HSE06 + SOC run on HgCdTeSe in R3m, holes finished: maximum PF/τ at 300 K with a Seebeck coefficient of at least 100 μV/K in magnitude = 3.1 ×10¹⁰ W/(m K² s)
HSE06 + SOC run on Cs2MgH4 in I4/mmm, #139, p-type carriers finished: 300 K Seebeck coefficient when doped to 1e+18 carriers per cubic centimeter = 657 μV K⁻¹, 300 K Seebeck coefficient when doped to 1e+19 carriers per cubic centimeter = 459 μV K⁻¹, 300 K Seebeck coefficient when doped to 1e+20 carriers per cubic centimeter = 266 μV K⁻¹, 300 K Seebeck coefficient when doped to 1e+21 carriers per cubic centimeter = 102 μV K⁻¹
r2SCAN run on La2Ni2In(110) surface in Pbam, #55, spin polarization neglected finished: electron work function = 3.31 eV
r²SCAN with HSE06 band edges run on Al17O21N3 in P1, interstitial O (remark: further charges may be stable) finished: number of unpaired electrons in the +1 charge state = 1, number of unpaired electrons in the 0 charge state = 0.00, number of unpaired electrons in the -1 charge state = 1, number of unpaired electrons in the -2 charge state = 0.00
r2SCAN run on Na3BO3 in P21/c, #14 finished: shear modulus = 27 GPa, Young's modulus = 70 GPa
r²SCAN+rVV10 run on film of rhombohedral CaCN2 (01-12) on rhombohedral B6As (10-11) finished: minimum atom–atom distance between film and substrate = 1.50 angstrom, interface dipole potential step ΔV = -2.69 eV
r²SCAN + SOC run on CaCu2Si2 in I4/mmm, #139, p-type carriers (remark: The undoped crystal's own electrons and holes change the coefficient by 10 μV/K or more up to 10²¹ per cm³ at 300 K, up to 10²¹ at 600 K and up to 10²¹ at 900 K, and the second set's often at heavier doping and lower temperature too. Those values hang on the overlap, and on giving electrons and holes the same relaxation time. r2SCAN can close a real gap) finished: 900 K Seebeck coefficient when doped to 1e+18 carriers per cubic centimeter = 4 μV K⁻¹, 900 K Seebeck coefficient when doped to 1e+19 carriers per cubic centimeter = 4 μV K⁻¹, 900 K Seebeck coefficient when doped to 1e+20 carriers per cubic centimeter = 4 μV K⁻¹, 900 K Seebeck coefficient when doped to 1e+21 carriers per cubic centimeter = 3 μV K⁻¹
r2SCAN run on InGa3P4 in Pm, #6, under 3 GPa pressure finished: wavenumber of the lowest-lying optical phonon at the Brillouin zone centre (negative if imaginary) = 57.79 cm-1
HSE06 run on Si, vacancy-assisted diffusion of substitutional tin on silicon sites, diamond-cubic, q = 0 (remark: In r2SCAN, at the lowest form, the triplet lies only +0.04 eV from the closed shell before it relaxes, and it has a path only in the smaller cell; this method missed its lab check) finished: activation energy for 3D migration = 1.66 eV
r²SCAN+rVV10 run on Fm-3m Na2Se(110) on Pm-3m Ca3SnO(110), fit 2 finished: work per unit area to separate the interface into two free surfaces = 0.755 J/m², minimum atom–atom distance between film and substrate = 2.40 angstrom, interface dipole potential step ΔV = 0.314 eV
r²SCAN + SOC run on Ba2SrIn2As4 in C2/m, #12 (remark: The undoped crystal's own electrons and holes change the coefficient by 10 μV/K or more up to 10¹⁸ per cm³ at 600 K and up to 10¹⁹ at 900 K, and the second set's often at heavier doping and lower temperature too. Those values, of which some even have their sign reversed, hang on the gap, and on giving electrons and holes the same relaxation time. r2SCAN usually makes a gap too narrow. HSE06 gives these bands a gap of 0.73 eV) finished: intrinsic S at T = 300 K (DOS scattering model) = -656 μV K⁻¹, intrinsic S at T = 600 K (DOS scattering model) = -300 μV K⁻¹, intrinsic S at T = 900 K (DOS scattering model) = -213 μV K⁻¹
r2SCAN run on Ba2MgAg2 in C2/m, #12 finished: PDOS(E_F) of barium 5d orbitals per eV per atom of Ba = 0.95, PDOS(E_F) of silver 4d orbitals per eV per atom of Ag = 0.027